Calculated properties

r2SCAN gives LaNiIrSn2 (P4/nmm) an absorptive part ε2 of the interband dielectric function averaged from 800 to 2500 nm of 26. r2SCAN gives Sr3Pd7Sb2 (P2/m) an absorptive part ε2 of the interband dielectric function averaged from 800 to 2500 nm of 27. r2SCAN predicts that GaSn2 (R-3m) has an absorptive part ε2 of the interband dielectric function averaged from 800 to 2500 nm of 31. r2SCAN gives Zr3NiIr2InGa2 (Amm2) an absorptive part ε2 of the interband dielectric function averaged from 800 to 2500 nm of 27.